| Formula | Space group | Case | Theory | Remark | Result |
|---|---|---|---|---|---|
| BiAs2S4 | P1, triclinic | - | r2SCAN + spin-orbit coupling | The undoped crystal's own electrons and holes change the coefficient by 10 μV/K or more up to 10¹⁸ per cm³ at 900 K, and the second set's often at heavier doping and lower temperature too. Those values hang on the gap, and on giving electrons and holes the same relaxation time. r2SCAN usually makes a gap too narrow. HSE06 gives these bands a gap of 1.36 eV | intrinsic thermopower along the most conductive direction at 600 K -556 μV K⁻¹; intrinsic thermopower along the most conductive direction at 900 K -416 μV K⁻¹; thermoelectric power of the undoped crystal along its second-best conducting axis at 600 K -105 μV K⁻¹; thermoelectric power of the undoped crystal along its second-best conducting axis at 900 K -125 μV K⁻¹; S (undoped, third-best conducting axis, 600 K) 490 μV K⁻¹; S (undoped, third-best conducting axis, 900 K) 314 μV K⁻¹ |
| TiS | P63/mmc | -3.6% uniaxial strain along [1-100], other dimensions held | vdW-DF2 | - | computed VBM–CBM gap 0.00 eV |
| Cs2Pt3S4 | Fmmm, orthorhombic | at 600 K | r2SCAN+rVV10 | - | median group velocity v_g of the heat carriers in the most thermally resistive direction 0.86 km s⁻¹; median relaxation time τ of the heat carriers in the most thermally resistive direction 12 ps |
| Y2Rh5GaB2 | P4/mbm | - | r²SCAN | - | reflectivity for light of wavelength 450 nm 45 %; reflectivity for light of wavelength 550 nm 49 %; reflectivity for light of wavelength 633 nm 49 %; reflectivity for light of wavelength 650 nm 49 % |
| MgTaMoO6 | P42nm, tetragonal | - | r2SCAN+U | - | magnetization M 0.11 μB per atom |
| Zr3Si2As4 | Pnma, orthorhombic | - | r²SCAN | - | modulus of rigidity (G) 86 GPa; Young's modulus 210 GPa |
| Rb2LiMnBr5 | Cmc21, orthorhombic | - | r2SCAN+U+rVV10 | - | principal EFG component V_zz at the Li site 0.095 ×10²¹ V/m²; quadrupole asymmetry parameter for lithium 0.75; unsigned quadrupole coupling constant (QCC) of Li 0.092 MHz; highest Li NQR frequency 0.050 MHz; principal EFG component V_zz at the Mn site -3.55 ×10²¹ V/m²; quadrupole asymmetry parameter for manganese 0.57 |
| SrLaAu2 | Amm2, orthorhombic | - | r²SCAN | - | imaginary part of the interband dielectric function at 0.5 eV 75; imaginary part of the interband dielectric function at 0.75 eV 50; imaginary part of the interband dielectric function at 1 eV 31; imaginary part of the interband dielectric function at 1.25 eV 18; imaginary part of the interband dielectric function at 1.5 eV 14; imaginary part of the interband dielectric function at 2 eV 7.8 |
| Pt2NiGa | P4/mmm, tetragonal | - | r²SCAN | metallic, and in good metals electrons carry most of the heat | Pugh ratio (K/G) 2.42; longitudinal speed of sound 4.70 km s⁻¹; speed of sound (transverse waves) 2.43 km s⁻¹; mean sound speed 2.72 km s⁻¹; θ_D 338 K; minimum lattice contribution to the thermal conductivity 0.93 W m-1 K-1 |
| C7H7ClCuNO | P21/c, monoclinic | - | r2SCAN+rVV10 | - | unsigned quadrupole coupling constant (QCC) of Cu 31.8 MHz; highest Cu NQR frequency 16.4 MHz; principal EFG component V_zz at the O site -18.2 ×10²¹ V/m²; quadrupole asymmetry parameter for oxygen 0.28; unsigned quadrupole coupling constant (QCC) of O 11.2 MHz; highest O NQR frequency 3.32 MHz |
| CsCuBeS2 | Cmme | - | r²SCAN | - | electron effective mass m* 0.56 m0 |
| DyRu2Ge2 | I4/mmm, tetragonal | - | r²SCAN | - | average self-force constant of Dy 62 N/m; average self-force constant of Ru 239 N/m; average self-force constant of Ge 212 N/m |
| monoclinic vaterite (calcium carbonate) | C2/c, monoclinic | - | r²SCAN | - | electron effective mass at 15° from the normal to the ab plane 2.0 m0; electron effective mass along b 2.1 m0; conduction-band effective mass at 15° from the a axis 3.1 m0 |
| iron(III) oxyfluoride (FeOF) | Pnma, orthorhombic | - | r2SCAN+U | - | electron effective mass along b 4.5 m0; c-axis electron effective mass 9.7 m0 |
| dimagnesium silicate (Mg2SiO4) | Cmc21, orthorhombic | - | r²SCAN | - | elastic modulus c11 485 GPa; elastic modulus c12 32.4 GPa; elastic modulus c13 83.8 GPa; elastic modulus c22 360 GPa; elastic modulus c23 129 GPa; elastic modulus c33 386 GPa |
| LiZn2GaCl6 | C2/c, monoclinic | - | r2SCAN+rVV10 | - | mean atoms-in-molecules (AIM) charge on Li 0.91 e; mean atoms-in-molecules (AIM) charge on Zn 1.19 e; mean atoms-in-molecules (AIM) charge on Ga 0.76 e; mean atoms-in-molecules (AIM) charge on Cl -0.68 e |
| InAl2NAs2 | I-4m2, tetragonal | +3% biaxial strain in the (001) plane, other dimensions held | TPSSh | - | computed lowest direct band-gap energy E_dir 0.288 eV |
| Sc4NiRh2Au | R-3m, rhombohedral | - | r²SCAN | - | wavelength at the reflectance minimum 480 nm; reflectivity at the dip wavelength 27 % |
| Tl3InO3 | P21/m, monoclinic | - | r2SCAN+rVV10 shifted to the HSE06 gap | - | refractive index at 589 nm for light polarized at 42° to a 3.07; refractive index (589 nm, 43° from c) 3.29; refractive index along the b axis at 589 nm 3.63 |
| SrZnAsBr | R-3m | - | r2SCAN+rVV10 shifted to the HSE06 gap | - | computed energy difference ΔE (absorption onset minus band gap) 0.77 eV; direct absorption edge (α = 10 μm⁻¹) 2.51 eV; absorption coefficient at 589 nm from direct transitions 0.65 per μm; maximum theoretical PV efficiency for a 0.5-micrometer-thick absorber (direct absorption only) 13.3 % |
| Ga8P3Sb5 | P3m1 | - | PET-OMAD-S (machine-learned potential) | without LO-TO splitting | highest phonon wavenumber at q = 0 (without LO–TO splitting) 342 1/cm |
| LaCuPO | P4/nmm | - | r²SCAN | - | principal EFG component V_zz at the La site 5.94 ×10²¹ V/m²; quadrupole asymmetry parameter for lanthanum 0.00; unsigned quadrupole coupling constant (QCC) of La 29.6 MHz; highest La NQR frequency 6.34 MHz; principal EFG component V_zz at the Cu site 0.30 ×10²¹ V/m²; quadrupole asymmetry parameter for copper 0.00 |
| PbMg4SeTe4 | I4/mmm, tetragonal | - | GGA-PBEsol | - | elastic stiffness coefficient c13 22.93 GPa; elastic stiffness coefficient c33 104.4 GPa; elastic stiffness coefficient c44 25.31 GPa; ν_H 0.245; longitudinal wave velocity of the polycrystalline aggregate 4.029 km s⁻¹; isotropic aggregate V_S 2.340 km s⁻¹ |
| CuBO2 | I-42d, tetragonal | mobile electrons | r2SCAN + spin-orbit coupling | The undoped crystal's own electrons and holes change the coefficient by 10 μV/K or more up to 10¹⁸ per cm³ at 900 K, and the second set's often at heavier doping and lower temperature too. Those values hang on the gap, and on giving electrons and holes the same relaxation time. r2SCAN usually makes a gap too narrow. HSE06 gives these bands a gap of 2.85 eV | Seebeck coefficient (1e+18 cm⁻³ doping, 600 K) -503 μV K⁻¹; Seebeck coefficient (1e+19 cm⁻³ doping, 600 K) -307 μV K⁻¹; Seebeck coefficient (1e+20 cm⁻³ doping, 600 K) -131 μV K⁻¹ |